Computed values

r²SCAN+rVV10 predicts that CsTl$_{2}$Bi (space group Pmmn) has an avg. Bader charge (Cs) of 0.69 e, an avg. Bader charge (Tl) of -0.04 e and an avg. Bader charge (Bi) of -0.61 e.

r2SCAN meta-GGA gives SrYCuS3 (space group P21/m) an avg. Bader charge (Sr) of 1.55 e, an avg. Bader charge (Y) of 2.01 e, an avg. Bader charge (Cu) of 0.39 e and an avg. Bader charge (S) of -1.32 e.